{"compound": "VCoGe", "space_group": "P63/mmc", "method": "vdW-DF3-opt1", "conventional cell volume [Å³]": 72.75, "number of formula units Z": 2}
{"compound": "tetragonal Ga4Al3As6P", "space_group": "I-4m2", "method": "MACE-MPA-0 (machine-learned potential)", "unit cell volume [Å³]": 646.8, "number of atoms in the cell": 28}
{"compound": "cubic TiIr5", "space_group": "F-43m", "method": "SevenNet-l3i5 (machine-learned potential)", "unit-cell volume [Å³]": 379.4, "number of atoms in the cell": 24}
{"compound": "chalcopyrite MgGeSb2", "method": "TM", "cell volume V (Z = 4) [Å³]": 491.7}
{"compound": "rhombohedral lithium hexafluoroniobate", "space_group": "R-3", "method": "DFT (r2SCAN)", "unit-cell volume (hexagonal axes, Z = 3) [Å³]": 319.2}
{"compound": "trigonal ZrV2S4Se2", "space_group": "P-3m1", "method": "DFT-LDA", "remark": "doubtful", "unit-cell volume [Å³]": 162.3, "number of formula units Z": 1}
{"compound": "rhombohedral potassium cyanate", "space_group": "R3m", "method": "DFT (r2SCAN)", "unit-cell volume (hexagonal axes) [Å³]": 237.7, "number of formula units Z": 3, "volume per atom [Å³]": 19.81}
{"compound": "monoclinic In3GaTe2Se2", "space_group": "C2", "method": "DFT (PBEsol)", "cell volume [Å³]": 443.9, "number of formula units Z": 2}
{"compound": "uvarovite (Ca3Cr2Si3O12)", "method": "PBEsol, at 300 K with vibrations, on the crystal relaxed again in that", "conventional cell volume (160 atoms) [Å³]": 1734}
{"compound": "MgCu2 Laves phase", "method": "DFT (PBE)", "cell volume (Z = 8) [Å³]": 351.1}
{"compound": "tetragonal Hf3TiPd2", "space_group": "P4mm", "method": "MACE-MPA-0 (machine-learned potential)", "volume of the unit cell (6 atoms) [Å³]": 112.1}
{"compound": "cubic La4CoIn", "space_group": "F-43m", "method": "r2SCAN+rVV10", "unit-cell volume (96 atoms) [Å³]": 2753}
{"compound": "rhombohedral Pt3PdSe8", "space_group": "R-3m", "method": "rev-vdW-DF2", "volume of the unit cell (hexagonal axes) [Å³]": 807.3, "number of atoms in the cell": 36}
{"compound": "tetragonal InCuO", "space_group": "P4322", "method": "DFT (r2SCAN)", "cell volume [Å³]": 217.2, "number of atoms in the cell": 12, "volume per atom [Å³]": 18.10}
{"compound": "orthorhombic PrYO3", "space_group": "Pnma", "method": "DFT (r2SCAN)", "unit cell volume (Z = 4) [Å³]": 301.4}
{"compound": "monoclinic Ti3Se2S4", "space_group": "C2/m", "method": "DFT (r2SCAN)", "volume of the conventional unit cell (18 atoms) [Å³]": 384.3}
{"compound": "tetragonal SrCaFeGeO6", "space_group": "P42/mmc", "method": "PET-OMat-S (machine-learned potential)", "unit cell volume [Å³]": 230.7, "number of atoms in the cell": 20, "volume per atom [Å³]": 11.54}
{"compound": "hexagonal HfAg3", "space_group": "P63/mmc", "method": "DFT (r2SCAN)", "unit-cell volume (Z = 4) [Å³]": 295.0, "volume per atom [Å³]": 18.44}
{"compound": "ZrTiVN3", "space_group": "P3m1", "method": "DFT (PBEsol)", "unit cell volume [Å³]": 59.04, "number of atoms in the cell": 6, "volume per atom [Å³]": 9.840}
{"compound": "Sr8PdPt2", "space_group": "C2/m", "method": "DFT (r2SCAN)", "volume of the unit cell (22 atoms) [Å³]": 878.9, "volume per atom [Å³]": 39.95}
{"compound": "monoclinic Ti4AlSi4Ge3", "space_group": "C2", "method": "DFT (r2SCAN)", "volume of the unit cell (Z = 2) [Å³]": 359.5}
{"compound": "B6As", "space_group": "R-3m", "method": "r2SCAN+rVV10", "unit-cell volume (hexagonal axes) [Å³]": 386.0, "number of atoms in the cell": 42, "volume per atom [Å³]": 9.190}
{"compound": "trigonal Y4Ge2BrCl3", "space_group": "P3m1", "method": "HSEsol", "unit-cell volume [Å³]": 275.1, "number of atoms in the cell": 10, "volume per atom [Å³]": 27.51}
{"compound": "tetragonal TaIrCoAl", "space_group": "P4mm", "method": "DFT (r2SCAN)", "unit cell volume (Z = 1) [Å³]": 54.68}